Simulation summary

With r2SCAN, we obtain for the strontium calcium vanadium oxide Sr3Ca3V4O14 (space group #65) a unit cell volume of 566.8 Å³ and a number of formula units Z of 2.
Calculations on K2MnBr6 (space group I4/m) with r2SCAN yield a unit cell volume of 545.8 Å³ and a number of formula units Z of 2.
With HSE06, we obtain for CaSn2S3 (space group P-3m1) a unit cell volume of 146.7 Å³, a number of formula units Z of 1 and a volume per atom of 24.45 Å³.
Calculations on ZrTi2Ta6 intermetallic (space group #12) with HSE06 yield a unit cell volume (18 atoms) of 330.9 Å³ and a volume per atom of 18.38 Å³.
Calculations on NbP (niobium phosphide) (space group #225) with LDA yield a unit cell volume of 124.5 Å³, a number of formula units Z of 4 and a volume per atom of 15.56 Å³.
Calculations on Mn2IrSn intermetallic (space group #216) with HSE06 (remark: not the ground state) yield a unit cell volume (Z = 4) of 263.2 Å³ and a volume per atom of 16.45 Å³.
Calculations on orthorhombic mercuric oxide with PET-OMAD-S+D3(BJ) (machine-learned potential) yield a unit cell volume (Z = 4) of 122.9 Å³.
Calculations on B4As3P (space group P-43m) with HSE06 yield a unit cell volume of 104.2 Å³, a number of atoms in the cell of 8 and a volume per atom of 13.03 Å³.
Calculations on Ta2RuB2 (space group P4/mbm) with r2SCAN yield a unit cell volume (10 atoms) of 117.7 Å³.
Calculations on CsGdN4H8 (space group #9) with r2SCAN yield a unit cell volume (56 atoms) of 712.9 Å³ and a volume per atom of 12.73 Å³.
With PBE, we obtain for GeHf2N4 (space group P21/m) a unit cell volume of 211.0 Å³ and a number of formula units Z of 2.
With r2SCAN+rVV10, we obtain for CaSi5P5F2 (space group #160) a unit cell volume (hexagonal axes) of 1480 Å³ and a number of atoms in the cell of 78.
Calculations on the sodium tantalum vanadium oxide Na2TaVO6 (space group #123) with PBE+U yield a unit cell volume (Z = 1) of 117.8 Å³.
Calculations on Ag (space group Fm-3m) with revPBE yield a unit cell volume of 73.61 Å³ and a number of atoms in the cell of 4.
Calculations on CaCd intermetallic (space group #62) with HISS yield a unit cell volume of 247.9 Å³ and a number of formula units Z of 4.
With r2SCAN, we obtain for the zinc indium selenide Zn4In6Se13 (space group #217) a unit cell volume (Z = 2) of 1409 Å³ and a volume per atom of 30.63 Å³.
With PET-OMAD-S (machine-learned potential), we obtain for the scandium lead germanide Sc4Pb3Ge (space group #8) a unit cell volume (16 atoms) of 368.8 Å³ and a volume per atom of 23.05 Å³.
With rVV10, we obtain for the tungsten molybdenum tin selenide WMo2SnSe8 (space group #156) a unit cell volume (12 atoms) of 271.3 Å³.
Calculations on Na21CaZr12O37N (space group #8) with HSE06 yield a unit cell volume of 1840 Å³, a number of formula units Z of 2 and a volume per atom of 12.78 Å³.
Calculations on RuC4O4 (space group Ibam) with r2SCAN+rVV10 yield a unit cell volume (36 atoms) of 541.4 Å³.
With PBEsol, we obtain for Ti4RuRh (space group P4/mmm) a unit cell volume of 88.77 Å³, a number of formula units Z of 1 and a volume per atom of 14.80 Å³.
With r2SCAN, we obtain for the iridium silicide Ir5Si4 (space group #2) a unit cell volume of 131.7 Å³, a number of atoms in the cell of 9 and a volume per atom of 14.63 Å³.
Calculations on wurtzite indium nitride (space group #186) with WC yield a unit cell volume (Z = 2) of 62.35 Å³ and a volume per atom of 15.59 Å³.
Calculations on FeOHBr (space group #12) with r2SCAN+rVV10 yield a unit cell volume (Z = 4) of 230.9 Å³.
With HSE06, we obtain for LiGaO2 (lithium gallate) (space group #166) a unit cell volume (hexagonal axes) of 129.1 Å³ and a number of atoms in the cell of 12.
With MACE-MPA-0 (machine-learned potential), we obtain for Pd4Ag5 intermetallic (space group #139) a unit cell volume (18 atoms) of 301.4 Å³.
With r2SCANh, we obtain for HfGeO4 (hafnium germanate) (space group #63) a unit cell volume (24 atoms) of 309.4 Å³ and a volume per atom of 12.89 Å³.
Calculations on the indium scandium oxide InScO3 (space group #156) with SevenNet-l3i5 (machine-learned potential) yield a unit cell volume of 61.23 Å³, a number of atoms in the cell of 5 and a volume per atom of 12.25 Å³.
Calculations on Sr4GeSi3O16H8 (space group #5) with r2SCAN yield a unit cell volume of 705.3 Å³ and a number of formula units Z of 2.
With r2SCAN, we obtain for fcc copper a unit cell volume of 45.84 Å³ and a number of atoms in the cell of 4.
With r2SCAN+rVV10, we obtain for MgZnC2N4 (space group #24) a unit cell volume of 421.1 Å³, a number of formula units Z of 4 and a volume per atom of 13.16 Å³.
With PBE, we obtain for FeCo9 intermetallic (space group #187) a unit cell volume of 108.9 Å³ and a number of formula units Z of 1.